Co3 Mn5 (space group Im3̄m, No. 229) | DFT-r2SCAN | largest atom-resolved magnetic moment: 3.30 μ_B | magnetization: 1.67 T | magnitude of the spin polarization at the Fermi level: 43 % | E(lowest non-FM order) − E(FM): -183 meV per magnetic atom
O3 Tl2 V1 (space group Cmc2₁, No. 36) | r²SCAN+U (remark: the magnetic order is undecided) | largest atom-resolved magnetic moment: 0.72 μ_B | magnetization: 0.05 T
O4 Ti1 V2 (space group Fd3̄m, No. 227) | r²SCAN+U+rVV10 | largest atom-resolved magnetic moment: 2.12 μ_B | magnetization: 0.00 T | E(lowest non-FM order) − E(FM): -218 meV per magnetic atom
Ag1 O5 Ru1 Ta1 (space group Pc, No. 7) | DFT-r2SCAN | largest atom-resolved magnetic moment: 1.14 μ_B | magnetization: 0.00 T | magnitude of the spin polarization at the Fermi level: 0.00 %
La1 Mo1 O3 (space group Pnma, No. 62) | r²SCAN+U | largest atom-resolved magnetic moment: 1.67 μ_B | magnetization: 0.00 T | E(lowest non-FM order) − E(FM): -89 meV per magnetic atom
S2 Tm3 (space group P3̄m1, No. 164) | DFT-r2SCAN (remark: 4f moments left out; the magnetic order is undecided) | largest atom-resolved magnetic moment: 0.08 μ_B | magnetization: 0.04 T | magnitude of the spin polarization at the Fermi level: 27 % | E(lowest non-FM order) − E(FM): 2 meV per magnetic atom
lanthanum iron borate (space group R32, No. 155) | r²SCAN+U | largest atom-resolved magnetic moment: 4.03 μ_B | magnetization: 0.00 T | E(lowest non-FM order) − E(FM): -18 meV per magnetic atom
MnF3 (space group C2/c) | r²SCAN+U | largest atom-resolved magnetic moment: 3.31 μ_B | magnetization: 0.92 T | E(lowest non-FM order) − E(FM): 8 meV per magnetic atom; vs measured: ordered moment 4 μB (monoclinic, for Mn, 4.2 K)
Cu1 Ni4 Se5 (space group Pnma, No. 62) | r²SCAN+rVV10 | largest atom-resolved magnetic moment: 1.05 μ_B | magnetization: 0.00 T | magnitude of the spin polarization at the Fermi level: 0.00 %
triuranium octoxide (space group Cmcm, No. 63) | r²SCAN+rVV10 | largest atom-resolved magnetic moment: 0.88 μ_B | magnetization: 0.00 T | E(lowest non-FM order) − E(FM): -7 meV per magnetic atom
Cr5 Se8 (space group C2/m, No. 12) | DFT-r2SCAN | largest atom-resolved magnetic moment: 3.01 μ_B | magnetization: 0.61 T | magnitude of the spin polarization at the Fermi level: 87 % | E(lowest non-FM order) − E(FM): 15 meV per magnetic atom
U2SbTe (space group P4/mmm) | DFT-r2SCAN | largest atom-resolved magnetic moment: 2.83 μ_B | magnetization: 0.00 T | magnitude of the spin polarization at the Fermi level: 0.00 % | E(lowest non-FM order) − E(FM): -41 meV per magnetic atom
Fe1 Ta2 Te6 (space group P2₁/m, No. 11) | r²SCAN+rVV10 | largest atom-resolved magnetic moment: 2.73 μ_B | magnetization: 0.00 T | magnitude of the spin polarization at the Fermi level: 0.00 % | E(lowest non-FM order) − E(FM): -55 meV per magnetic atom
Co2 Ga5 Mn1 (space group R3̄m, No. 166) | DFT-r2SCAN | largest atom-resolved magnetic moment: 3.42 μ_B | magnetization: 0.16 T | magnitude of the spin polarization at the Fermi level: 28 % | E(lowest non-FM order) − E(FM): 22 meV per magnetic atom
Mn4 Nb1 P5 (space group P6̄m2, No. 187) | DFT-r2SCAN | largest atom-resolved magnetic moment: 3.19 μ_B | magnetization: 0.00 T | magnitude of the spin polarization at the Fermi level: 0.00 % | E(lowest non-FM order) − E(FM): -23 meV per magnetic atom
B2 Ge1 Re2 Sc3 (space group Fmm2, No. 42) | DFT-r2SCAN | largest atom-resolved magnetic moment: 0.05 μ_B | magnetization: 0.03 T | magnitude of the spin polarization at the Fermi level: 20 %
Cu3 Li1 Mn5 O12 (space group P2/m, No. 10) | r²SCAN+U | largest atom-resolved magnetic moment: 3.36 μ_B | magnetization: 0.78 T | E(lowest non-FM order) − E(FM): -26 meV per magnetic atom
titanium monoselenide (space group Pnma, No. 62) | DFT-r2SCAN | largest atom-resolved magnetic moment: 0.29 μ_B | magnetization: 0.00 T | magnitude of the spin polarization at the Fermi level: 0.00 % | E(lowest non-FM order) − E(FM): -5 meV per magnetic atom
Ca2MnNbO6 (space group P1) | DFT-r2SCAN | largest atom-resolved magnetic moment: 3.45 μ_B | magnetization: 0.40 T | E(lowest non-FM order) − E(FM): 23 meV per magnetic atom
Li4 Mn3 O16 Ti5 (space group Cm, No. 8) | r²SCAN+U (remark: the magnetic order is undecided) | largest atom-resolved magnetic moment: 4.04 μ_B | magnetization: 0.20 T | E(lowest non-FM order) − E(FM): -25 meV per magnetic atom
Co2 Ge3 Pt3 (space group Pbam, No. 55) | DFT-r2SCAN | largest atom-resolved magnetic moment: 1.76 μ_B | magnetization: 0.00 T | magnitude of the spin polarization at the Fermi level: 0.00 % | E(lowest non-FM order) − E(FM): -30 meV per magnetic atom
Fe1 Gd3 O6 (space group Cmc2₁, No. 36) | DFT-HSE06 (remark: the magnetic order is undecided) | largest atom-resolved magnetic moment: 6.88 μ_B | magnetization: 0.75 T | E(lowest non-FM order) − E(FM): -10 meV per magnetic atom
Cu2 O5 Pt1 Ru1 (space group P2/m, No. 10) | DFT-r2SCAN | largest atom-resolved magnetic moment: 0.74 μ_B | magnetization: 0.11 T | magnitude of the spin polarization at the Fermi level: 18 %
Sr7CoRh8Te8O48 (space group P1) | DFT-r2SCAN (remark: the magnetic order is undecided) | largest atom-resolved magnetic moment: 2.52 μ_B | magnetization: 0.13 T | E(lowest non-FM order) − E(FM): 1 meV per magnetic atom